Simulation summary

According to GW (G0W0 from r²SCAN), GaMg₂AgSe₄ (space group I-42m) has a theoretical band gap of 2.99 eV.
According to r²SCAN, Cu₄PdSr (space group P-6m2) has a bulk modulus K of 100 GPa.
At the r²SCAN level, AgSr₂ (space group Pnma) shows a Vzz at the Ag nucleus of 2.33 ×10²¹ V/m² and a silver electric field gradient (EFG) asymmetry parameter of 0.87.
According to r²SCAN+U, Fe₂Sr₂O₅ (space group Pbcm) has an electron DOS mass mde of 12 mₑ, a CB effective density of states at room temperature of 1.1e+21 per cm³, a spacing of the two lowest conduction bands in the spin channel of the CBM of 0.00 eV, an energy of the opposite-spin conduction band minimum above the CBM of 0.01 eV, a valence-band hole effective mass of 0.74 mₑ and a hole DOS mass mdh of 1.8 mₑ.
According to r²SCAN, PuLi₃Se₃ (space group R-3) has a Li–Se nearest-neighbor distance of 2.56 Å and a Pu–Se nearest-neighbor distance of 2.92 Å.
At the r²SCAN level, Ga₅Zn₅Ag₂ (space group C2/m) shows an Ag-4d N(EF) per eV per Ag atom of 0.047, a Zn-3d N(EF) per eV per Zn atom of 0.009, a Ga-4s N(EF) per eV per Ga atom of 0.11 and a Ga-4p N(EF) per eV per Ga atom of 0.31.
At the HSE06+SOC level, electrons in Ag₂SrSe₂ (space group P-3m1) shows a Seebeck coefficient at 600 K and a carrier concentration of 1e+18 cm⁻³ of -346 uV/K, a Seebeck coefficient at 600 K and a carrier concentration of 1e+19 cm⁻³ of -164 uV/K and a Seebeck coefficient at 600 K and a carrier concentration of 1e+20 cm⁻³ of -51 uV/K.
According to r²SCAN, Al₂Pt₂Ca₃ (space group Pbcm) has an average partial charge on calcium by Bader partitioning of 1.36 e, an average partial charge on platinum by Bader partitioning of -2.75 e and an average partial charge on aluminum by Bader partitioning of 0.72 e.
At the r²SCAN+U shifted to the HSE06 gap level, NbCoCa₂O₆ (space group P2₁/c) shows a static index of refraction (electronic only) of 2.25, a high-frequency relative permittivity of 5.04, a n(589 nm) of 2.33, a Δn(λ → ∞) of 0.010, an optical anisotropy Δn (589 nm) of 0.013 and an Abbe number of 19.
At the r²SCAN level, Ga₂FeZr₆(0001) (space group P-62m) (Zr₃Ga₂-terminated, with Zr₃Fe beneath) shows an E_vac − EF of 3.42 eV.
According to GW (G0W0 from HSE06), Al4BAs3Sb2 (space group Cm) (on the lattice of Ga4BAs3Sb2) has a theoretical band gap of 1.51 eV.
At the r²SCAN level, RuNiZrSc (space group F-43m) shows an imaginary dielectric function ε2 (interband only) at 3 eV of 15 and an imaginary dielectric function ε2 (interband only) at 5 eV of 10.
At the r²SCAN level, ScSr₈ (space group I4/mmm) shows a Vzz at the Sc nucleus of -2.28 ×10²¹ V/m², a scandium electric field gradient (EFG) asymmetry parameter of 0.00, a magnitude of e²qQ/h at the Sc site of 12.1 MHz and a maximum scandium nuclear quadrupole resonance (NQR) frequency of 2.60 MHz.
According to HSE06, Y6Al3S14 (space group P3) has a maximum absolute site-projected moment within S spheres of 0.18 Bohr magnetons.
According to r²SCAN, Pd₁₄MgSb (space group P4/mmm) has a reflectivity at 450 nm of 59 %, a reflectivity at 550 nm of 64 %, a reflectivity at 633 nm of 67 % and a reflectivity at 650 nm of 68 %.
According to PET-OMat-S (machine-learned potential), Pt5Cu2Al7 (space group Cmmm) has a V/N of 14.3 A^3/atom.
At the r²SCAN with HSE06 band edges level, Ni at the Mg position (NiMg) in CuMgP (space group Pnma) (remark: further charges may be stable) shows a number of unpaired electrons (q = 0) of 2 and a number of unpaired electrons (q = -1) of 1.
According to AM05, heazlewoodite (Ni₃S₂) has a longitudinal elastic wave velocity of 6.10 km/s, a shear-wave speed of 3.20 km/s and a characteristic Debye temperature Θ of 453 K.
At the r²SCAN level, Mo₃Ti (space group Fm-3m) shows a DOS near EF (about ±0.2 eV) of 0.788 states/eV per atom and a mean carrier speed at the Fermi energy of 5.738 10⁵ m/s.
At the r²SCAN+rVV10 level, FrCaPS4 (space group P21/m) shows an electron band mass of 0.73 mₑ.
At the r²SCAN with HSE06 band edges level, antisite O on the N sublattice (ON) in Sm₂O₂CN₂ (space group P-3m1) (remark: 4f levels left out) shows a (+/-) defect level above the top of the valence band of 3.06 eV and a (+/-) defect level below the bottom of the conduction band of 1.99 eV.
At the PBEsol level, neutral B in an interstitial position (Bᵢ) in Pd₉CrTa₂ (space group P4/mmm) (24-atom simulation cell) (remark: doubtful: the result may have an error that comes from the set-up or the analysis) shows a max. atomic spin moment ms of 2.904 Bohr magnetons.
At the r²SCAN level, BaAg2Al3 (space group P6/mmm) shows a bulk modulus K of 68 GPa.
At the r²SCAN+rVV10 shifted to the HSE06 gap level, K2PdI2Br2 (space group Pmm2) shows a theoretical blueshift of the absorption onset from the bandgap of 0.99 eV, a direct absorption onset at α = 10 μm⁻¹ of 3.01 eV, a direct absorption coefficient at 589 nm of 0.0055 per μm and a theoretical maximum power conversion efficiency of a 0.5 μm thick solar cell from direct absorption of 5.9 %.